When Al3GaLi2Sc4 [Amm2] is calculated with GAM (remark: doubtful: it relaxed to a cell whose proportions differ from the given one's by over 8%), the unit cell volume is 378.8 Å³ and the number of formula units Z is 2.
We ran DFT (r2SCAN) on Br6CaNa2Sn [R3] and found that its unit cell volume (hexagonal axes) is 955.8 Å³ and its number of formula units Z is 3.
When Cl6PtRa [R-3m] is calculated with DFT (r2SCAN), the volume of the unit cell (hexagonal axes) is 642.2 Å³ and the number of formula units Z is 3.
We ran HISS on CoIr3Pt8 [C2/m] (remark: doubtful) and found that its unit cell volume (24 atoms) is 355.4 Å³ and its volume per atom is 14.81 Å³.
We ran r2SCAN+rVV10 on tantalum diselenide [R-3m] and found that its conventional cell volume (hexagonal axes) is 1798 Å³ and its number of atoms in the cell is 81.
We ran DFT (r2SCAN) on GaN3Sc2 [P6_3mc] and found that its cell volume (Z = 2) is 140.0 Å³.
When ThPdSn [F-43m] is calculated with DFT-PBEsol, the cell volume V is 302.4 Å³ and the number of formula units Z is 4.
We ran DFT (r2SCAN) on AsHfPd [P-62m] and found that its unit cell volume (Z = 3) is 152.4 Å³.
We ran DFT (r2SCAN) on As3PrZn3 [P6_3/mmc] and found that its cell volume (14 atoms) is 311.2 Å³.
We ran sX-LDA on PdSnSb [F-43m] and found that its unit cell volume (12 atoms) is 268.5 Å³.
When AgCuCdGeS4 [I-4] is calculated with SOGGA, the conventional cell volume is 327.8 Å³ and the number of formula units Z is 2.
When Ga2InTe3 [C2/m] is calculated with rev-vdW-DF2, the conventional cell volume (Z = 4) is 773.4 Å³.
When AsGaLuP [Pmm2] is calculated with PBE+D3(BJ), the unit cell volume is 103.3 Å³ and the number of atoms in the cell is 4.
When 10H-zinc sulphide is calculated with PET-OMat-S (machine-learned potential), the unit cell volume is 404.1 Å³ and the number of atoms in the cell is 20.
When hcp ruthenium [P6_3/mmc] is calculated with PBE+rVV10L, the unit cell volume (2 atoms) is 27.11 Å³ and the volume per atom is 13.55 Å³.
We ran DFT (r2SCAN) on BiIn2LiO6 [R3] and found that its unit cell volume (hexagonal axes) is 378.3 Å³ and its number of atoms in the cell is 30.
When LiLuNiPb [F-43m] is calculated with MS2, the unit-cell volume is 268.6 Å³, the number of formula units Z is 4 and the volume per atom is 16.79 Å³.
We ran DFT (r2SCAN) on LaNiPRhSb [P4/nmm] and found that its unit cell volume (10 atoms) is 183.6 Å³.
When FLuO3Te [P2_1/m] is calculated with DFT (r2SCAN), the unit-cell volume is 202.0 Å³ and the number of atoms in the cell is 12.
When GeTi [P6_3/mmc] is calculated with AM05, the conventional cell volume (Z = 2) is 69.24 Å³ and the volume per atom is 17.31 Å³.
When In4NiPa2Te2 [I4/mmm] is calculated with DFT (r2SCAN), the unit cell volume is 454.7 Å³ and the number of formula units Z is 2.
When BiCoInNi [Pmn2_1] is calculated with DFT (r2SCAN), the unit cell volume is 143.2 Å³ and the number of formula units Z is 2.
We ran DFT (LDA) on MgTi [Cmme] and found that its unit cell volume (Z = 4) is 146.0 Å³.
When magnesium telluride [R3m] is calculated with DFT-PBEsol, the unit cell volume (hexagonal axes, 18 atoms) is 601.4 Å³.
We ran BEEF-vdW on Zr2PtPd [Amm2] and found that its unit cell volume (Z = 2) is 155.9 Å³.
When Au4CoFe [Pm] is calculated with MACE-MPA-0 (machine-learned potential), the volume of the conventional unit cell (Z = 1) is 97.55 Å³.
When ordered Sn0.5Ge0.5O [Cmc2_1] is calculated with rev-vdW-DF2, the cell volume is 263.9 Å³, the number of atoms in the cell is 16 and the volume per atom is 16.50 Å³.
We ran hybrid DFT (HSE06) on AlGa3P3Sb [Cm] and found that its volume of the unit cell is 357.4 Å³ and its number of formula units Z is 2.
We ran DFT (LDA) on Al4Ni3Pt [Cmmm] and found that its unit-cell volume (Z = 2) is 193.7 Å³.
We ran DFT (r2SCAN) on BaPdPtSb2 [P4/nmm] and found that its unit cell volume (10 atoms) is 244.1 Å³.
We ran OFR2 on Ta2W5 [R-3m] and found that its unit-cell volume (hexagonal axes) is 340.5 Å³ and its number of formula units Z is 3.
When wurtzite BAs [P63mc] is calculated with DFT (LDA), the unit cell volume (Z = 2) is 53.13 Å³.